| Compound | Symmetry | Theory | Result |
|---|---|---|---|
| B3 MgTe | - | GGA-PBE | unit cell volume (8 atoms) 275.9 Å³ |
| OsWKO6 | P312, trigonal | r²SCAN | volume of the unit cell 139.8 Å³; number of atoms in the cell 9; volume per atom 15.54 Å³ |
| transjordanite (Ni2P) | - | RPBE | unit cell volume 103.2 Å³; number of atoms in the cell 9 |
| KRb4H5 | R-3m, rhombohedral | BLYP | unit cell volume (hexagonal axes, 30 atoms) 835.5 Å³ |
| Ca3Ba3AsP5 | R3, rhombohedral | MACE-MPA-0 (machine-learned potential) | cell volume (hexagonal axes) 1049 Å³; number of atoms in the cell 36 |
| BiLiNa2O4 | P42/mnm, tetragonal | r2SCAN+rVV10 | volume of the unit cell 370.9 Å³; number of atoms in the cell 32 |
| InAg2Cl3 | Immm, orthorhombic | GGA-PBEsol | volume of the unit cell (12 atoms) 290.4 Å³ |
| NiAs-type TiS | - | LDA | unit cell volume 55.74 Å³; number of atoms in the cell 4 |
| Hf2Ti3W2N7 | R3m, rhombohedral | r2SCAN+rVV10 | conventional cell volume (hexagonal axes, Z = 3) 428.0 Å³ |
| In2MgTe4 | I-42m, tetragonal | rev-vdW-DF2 | conventional cell volume 495.5 Å³; number of atoms in the cell 14; volume per atom 35.39 Å³ |
| HgMg3Te4 | P-43m, cubic | PET-OMat-S (machine-learned potential) | conventional cell volume 281.0 Å³; number of formula units Z 1 |
| AgK3Cl6 | P21/c, monoclinic | HSEsol | volume of the conventional unit cell 577.4 Å³; number of atoms in the cell 20 |
| Sc4BaO7 | Pmmn, orthorhombic | GGA-PBEsol | conventional cell volume 359.0 Å³; number of formula units Z 2 |
| Mo5W2Al | I4/mmm, tetragonal | r²SCAN | volume of the conventional unit cell 249.1 Å³; number of atoms in the cell 16 |
| Ti3MgN2 | P63/mmc | SG4 | volume of the conventional unit cell 152.4 Å³; number of atoms in the cell 12 |
| Ni2RhW | P4/mmm, tetragonal | HISS | volume of the conventional unit cell (4 atoms) 49.08 Å³ |
| Sr3Zr2HfO9 | P-3m1 | GGA-PBE | conventional cell volume (15 atoms) 216.4 Å³ |
| AlB2-type TiB2 | - | HSE | conventional cell volume (Z = 1) 25.18 Å³; volume per atom 8.393 Å³ |
| SnKTe2 | I4/mcm, tetragonal | r²SCAN | cell volume V 565.4 Å³; number of atoms in the cell 16; volume per atom 35.34 Å³ |
| Co2LaMgP2 | P-3m1, trigonal | N12 | unit cell volume 89.95 Å³; number of formula units Z 1 |
| HfYF7 | Ama2, orthorhombic | r²SCAN | cell volume 511.9 Å³; number of formula units Z 4 |
| Sn3PbTeSe3 | Amm2, orthorhombic | GGA-PBEsol | cell volume (Z = 2) 450.7 Å³ |
| CoPdB2 | Pmn21, orthorhombic | PET-OMat-S (machine-learned potential) | cell volume V 73.32 Å³; number of formula units Z 2 |
| GaAl3N4 | Pm | HSE | unit cell volume 85.04 Å³; number of formula units Z 1 |
| Ni8Bi8O23 | Pmn21, orthorhombic | r²SCAN | cell volume 981.2 Å³; number of formula units Z 2 |
| NiNb3O8 | Cm, monoclinic | GGA-PBEsol | cell volume 309.7 Å³; number of atoms in the cell 24 |
| GaInSe2 | C2/c, monoclinic | r²SCAN | conventional cell volume 435.0 Å³; number of formula units Z 4; volume per atom 27.19 Å³ |
| SiSe2 | P-3m1, trigonal | r2SCAN+rVV10 | unit cell volume 65.04 Å³; number of atoms in the cell 3; volume per atom 21.68 Å³ |
| CuCa2Sb | I4/mmm, tetragonal | SevenNet-l3i5+D3(BJ) (machine-learned potential) | volume of the conventional unit cell (8 atoms) 195.7 Å³ |
| AlTi2TaB | P4/mmm, tetragonal | r2SCAN+SOC | unit cell volume (5 atoms) 77.88 Å³; volume per atom 15.58 Å³ |
| Cu3AsTe4 | I-42m | r2SCAN+rVV10 | unit cell volume (Z = 2) 417.1 Å³ |
| CaB4Se7 | Pmn21 | r²SCAN | cell volume (Z = 2) 461.8 Å³; volume per atom 19.24 Å³ |